First-principles data

MgMn3Se4 in P-4m2 was studied in LDA, where its conventional cell volume (Z = 1) equals 186.6 Å³. LiH2SeI in No. 51 was studied in r²SCAN+D4, where its cell volume equals 210.4 Å³ and its number of formula units Z equals 2. Within LDA, rutile-type ZrO2 in No. 136 is found to have a cell volume of 74.97 Å³, a number of formula units Z of 2 and a volume per atom of 12.50 Å³. Within HSE06, Cu4Sn in No. 87 is found to have a cell volume (Z = 2) of 139.2 Å³. Within r2SCAN, MgWO4 in F-43m is found to have a volume of the conventional unit cell (Z = 4) of 627.1 Å³. HfZr3C2N2 in No. 47 was studied in PBEsol, where its cell volume equals 97.14 Å³ and its number of formula units Z equals 1. TaReOsSi in No. 216 was studied in r2SCAN, where its cell volume V (16 atoms) equals 232.5 Å³. Pb3ZrNb2O9 in No. 35 was studied in MACE-MPA-0 (machine-learned potential), where its unit cell volume equals 439.4 Å³ and its number of atoms in the cell equals 30. Within SevenNet-0 (machine-learned potential), HfSiC2 in P63mc is found to have a volume of the conventional unit cell of 104.1 Å³ and a number of atoms in the cell of 8. Mg2CdZnO4 in P3m1 was studied in r2SCAN, where its unit cell volume equals 102.9 Å³ and its number of formula units Z equals 1. Al4AsP3 in P-43m was studied in GFN1-xTB (tight binding), where its volume of the unit cell (8 atoms) equals 171.4 Å³. Hf3TiGa4Sb4 in I4mm was studied in r2SCAN, where its conventional cell volume equals 497.9 Å³ and its number of formula units Z equals 2. Within PBEsol+U, KLaTi2O6 in Imm2 is found to have a unit-cell volume of 240.0 Å³, a number of formula units Z of 2 and a volume per atom of 12.00 Å³. Within HSE06, 2H-CuAlO2 in No. 194 is found to have a unit cell volume of 79.68 Å³, a number of atoms in the cell of 8 and a volume per atom of 9.960 Å³. Within r2SCAN, TaV2C in No. 194 is found to have a conventional cell volume (8 atoms) of 101.8 Å³. Within PBEsol, wurtzite CuI in P63mc is found to have a unit-cell volume (4 atoms) of 106.2 Å³ and a volume per atom of 26.54 Å³.